Simulation summary

When BiAm3O3 (space group C2/m, monoclinic) is calculated with DFT-r2SCAN, the states at the Fermi level is 0.62 per eV per atom.
We ran DFT-PBEsol on W2V2CN3 (space group Cmmm) and found that its density of states within about 0.2 eV of the Fermi level is 0.694 states/eV per atom, its shear modulus (Hill average) is 121.6 GPa, its Young's modulus (Hill average) is 327.4 GPa, its Poisson's ratio (Hill average) is 0.346, its longitudinal speed of sound in a polycrystal is 6.682 km/s and its transverse speed of sound in a polycrystal is 3.243 km/s.
When TiNbSi4 (space group F222) is calculated with DFT-r2SCAN, the lattice constant a is 4.801 Å, the lattice constant b is 8.320 Å, the lattice constant c is 8.584 Å, the density is 4.904 g/cm³, the mean distance to the nearest neighbour is 2.537 Å and the shortest distance from Nb to its first shell of neighbours is 2.585 Å.
When KTlLa4O4Te3 (space group C2/m, monoclinic) is calculated with DFT-r2SCAN, the net magnetic moment is 0.0 μB per atom.
When In2Ta3Te6 (space group R32) is calculated with r2SCAN+rVV10, the colour CIELAB (L*) is 70, the colour CIELAB (a*) is 0.00, the colour CIELAB (b*) is -1 and the colour CIELAB (C*) is 1.
We ran DFT-r2SCAN on Mg3Pd20Si6 (space group Fm-3m, cubic) and found that its electrons per atom (filled shells, Pd 4d) is 9.4, its band centre from the Fermi level (filled shells, Pd 4d) is -3.28 eV, its electrons per atom (filled shells, Si 3p) is 2.7 and its band centre from the Fermi level (filled shells, Si 3p) is -4.66 eV.
When NaTeI4 (space group I-4m2, tetragonal) is calculated with r2SCAN+rVV10, the formation energy is -0.5 eV per atom.
We ran r2SCAN+rVV10 on the (0001) surface of La4Ru2Cl (space group R-3m, rhombohedral) and found that its work function is 2.6 eV.
We ran DFT-r2SCAN on La2NiGa2 (space group C2/m) and found that its nearest neighbours (Ni–Ga) is 2.45 Å and its nearest neighbours (La–Ni) is 2.88 Å.
When Sr3BiBr3 (space group Pm-3m, cubic) is calculated with DFT-HSE06, the lowest optical phonon at the zone centre (negative if imaginary) is 38.98 cm⁻¹.
When C on Sb's site in KSb (space group P21/c) (site 4e at 0.32 0.6 0.29) is calculated with DFT-HSE06, the transition level above valence band (+1/0) is 0.40 eV, the transition level below conduction band (+1/0) is 0.83 eV, the transition level above valence band (0/-1) is 1.09 eV and the transition level below conduction band (0/-1) is 0.14 eV.
We ran r2SCAN+rVV10 on amorphous In81Sn19 oxide (remark: a learned potential made the glass) and found that its density is 6.818 g/cm³, its Young's modulus is 106.896 GPa, its mean coordination of the cations is 5.662, its mean bond length is 2.141 Å and its formation energy is -1.779 eV/atom.